DFT results

At the r2SCAN+rVV10 level, 1T-hafnium disulfide shows a bulk modulus of 39 GPa. When HfS2 (P-3m1) is measured, the bulk modulus is 31.9 GPa.

At the DFT-PBEsol level, GaAlPSb in R3m ((10-10) biaxial strain, ε = +3%) shows a lowest optical phonon at the zone centre (negative if imaginary) of 70.93 cm⁻¹.

According to r2SCAN+rVV10, mercury technetium oxide (Hg3TcO6) in P-1 has a shear modulus of 7.6 GPa and a Young's modulus of 20.9 GPa.

According to DFT (r2SCAN), AmIn intermetallic in P4/mmm has a volume of 29.3 Å³ per atom.

At the r2SCAN+rVV10 level, xenotime-type scandium arsenate shows a net moment of 0.00 μB per atom.

At the a learned potential, quasi-harmonic to first order, on a structure that the potential relaxed and DFT didn't level, Cs4HgBi2 in R-3m shows a mean linear thermal expansion at 300 K by a learned potential of 24.7 10⁻⁶/K, a mean Grüneisen parameter at 300 K by a learned potential of 1.08, a thermal pressure coefficient at 300 K by a learned potential of 0.81 MPa/K, a thermal expansion along a at 300 K by a learned potential of 32.2 10⁻⁶/K, a thermal expansion along b at 300 K by a learned potential of 32.2 10⁻⁶/K and a thermal expansion along c at 300 K by a learned potential of 9.7 10⁻⁶/K.

At the DFT-PBE level, cubic rubidium sulfide (remark: doubtful) shows a hole mass (harmonic mean over directions) of 2.727 m_e.

At the DFT (r2SCAN) level, Pt2VGa intermetallic in I4/mmm shows a calculated band gap of 0.00 eV.

According to PBEsol with the coupling to phonons, AcOsN3 in Pm-3m has a Sommerfeld coefficient γ of 7.08 mJ/(mol K²).

According to optB88-vdW, Ti3AlC in Pm-3m (-2.25% biaxial strain in the (001) plane) has a density of states within about 0.2 eV of the Fermi level of 0.618 states/eV per atom.

At the r2SCAN+U level, MnAs2O6 in P-31m shows a density of 5.29 g/cm³ and an energy above competing phases of -57 meV/atom.

At the DFT-PBE level, CaPt(CN)2 in Cmcm shows a volume of 17.7 Å³ per atom.

According to DFT (r2SCAN), AuIn2 intermetallic in R-3m has a density of 9.46 g/cm³, an energy above competing phases of 132 meV/atom, a cohesive energy of 2.92 eV/atom and a states at Fermi level of 0.26 per eV per atom. In experiments on AuIn2 (Fm-3m), the density is 10.3 g/cm³.

According to r2SCANh, rubidium nickel oxide (RbNiO2) in Pna2_1 has a net moment of 0.00 μB per atom.

At the DFT-PBEsol level, cobalt zirconium silicide (Co2ZrSi2) in I4/mmm shows a bulk modulus of 200 GPa.

At the DFT-PBE level, scandium nickel germanide (Sc3Ni2Ge3) in Cmcm shows an energy of formation of -0.82 eV per atom.